compound	symmetry	case	theory	remark	result
orthorhombic Ir₅Mn	Cmmm	-	MACE-MPA-0 (machine-learned potential)	-	shear modulus (Hill average) 195.9 GPa; Young's modulus (Hill average) 489.5 GPa; highest zone-centre vibration of the computed cell 205.0 cm⁻¹; Poisson's ratio (Hill average) 0.249; longitudinal speed of sound in a polycrystal 5.436 km/s; transverse speed of sound in a polycrystal 3.141 km/s
tetragonal Al₂GaPAs₂	I4̄m2	-	PET-MAD-S 1.6 (machine-learned potential)	-	shear modulus (Hill average) 42.13 GPa; Young's modulus (Hill average) 105.2 GPa; elastic constant C11 134.2 GPa; elastic constant C12 24.09 GPa; elastic constant C13 50.73 GPa; elastic constant C33 107.1 GPa
Hg4Zn3Cd3S6Te4	Cm	-	SevenNet-0 (machine-learned potential)	-	shear modulus (Hill average) 10.77 GPa; Young's modulus (Hill average) 29.84 GPa; highest zone-centre vibration of the computed cell 269.2 cm⁻¹; energy of mixing from Hg2Cd3S3Te2 and Hg2Zn3S3Te2 in the R3m structure 1.149 meV/atom; Poisson's ratio (Hill average) 0.386; longitudinal speed of sound in a polycrystal 3.109 km/s
rhombohedral Ge₇Si₅C₂	R3m	-	SevenNet-l3i5 (machine-learned potential)	-	shear modulus (Hill average) 30.83 GPa; Young's modulus (Hill average) 82.31 GPa; elastic constant C11 107.0 GPa; elastic constant C12 55.27 GPa; elastic constant C13 68.92 GPa; elastic constant C33 174.5 GPa
orthorhombic PdPtMg₂	Cmmm	-	PET-MAD-S 1.6 (machine-learned potential)	-	shear modulus (Hill average) 32.06 GPa; Young's modulus (Hill average) 87.05 GPa; Poisson's ratio (Hill average) 0.358; longitudinal speed of sound in a polycrystal 3.938 km/s; transverse speed of sound in a polycrystal 1.853 km/s; elastic Debye temperature 248.7 K
rhombohedral Hg₅MgS₆	R32	-	PBEsol	doubtful: it relaxed to a cell whose proportions differ from the given one's by over 8%	shear modulus (Hill average) 18.30 GPa; Young's modulus (Hill average) 50.57 GPa; elastic constant C11 118.4 GPa; elastic constant C12 84.16 GPa; elastic constant C13 48.77 GPa; elastic constant C33 76.43 GPa
monoclinic SnZrSe₄	P2₁/m	-	rVV10	-	shear modulus (Hill average) 17.44 GPa; Young's modulus (Hill average) 44.39 GPa; Poisson's ratio (Hill average) 0.273
monoclinic V₅Hf	P2/m	at the lattice parameters of TiV₅	MACE-MPA-0 (machine-learned potential)	-	shear modulus (Hill average) 23.06 GPa; Young's modulus (Hill average) 66.01 GPa; Poisson's ratio (Hill average) 0.431; longitudinal speed of sound in a polycrystal 4.691 km/s; transverse speed of sound in a polycrystal 1.633 km/s; elastic Debye temperature 230.1 K